We ran PET-OMat-S (machine-learned potential) on Hf substituting for Al (6-fold site) in delta-Pd2Al3 [P-3m1] (1 in 27) and found that its energy of substitution is 0.82 eV.
When Cu substituting for Si in Lu2SiO5 [P21/c] (1 in 4) is calculated with DFT (PBEsol), the energy of substitution is 9.54 eV.
We ran DFT (LDA) on Y replacing Pu (Y_Pu) in rock-salt PuBi (1 in 16) (remark: doubtful: it includes the strain energy of another functional's geometry) and found that its energy of substitution is -1.36 eV.
When Ge replacing Ga (Ge_Ga) (site 2 of 3) in triclinic InGa₆P₇ [P1] (1 in 12) is calculated with DFT (PBEsol) (remark: doubtful), the energy of substitution is 1.56 eV.
We ran MACE-MPA-0 (machine-learned potential) on Zn replacing Co (Zn_Co) (9-fold site) in trigonal HfCoAl [P31m] (1 in 9) and found that its energy of substitution is 0.45 eV.
When Sn replacing Ge (Sn_Ge) (site 1 of 2) in trigonal Si₃CGe₂ [P3m1] (1 in 8) is calculated with DFT (r2SCAN), the energy of substitution is 1.25 eV.
We ran DFT (r2SCAN) on Zn replacing Al (Zn_Al) in hexagonal ZrAgAl [P6₃/mmc] (1 in 12) and found that its energy of substitution is 0.40 eV.
We ran DFT (PBEsol) on Pb replacing In (Pb_In) (8-fold site) in monoclinic La₃Zn₈In₃ [C2/m] (1 in 6) and found that its energy of substitution is 0.24 eV.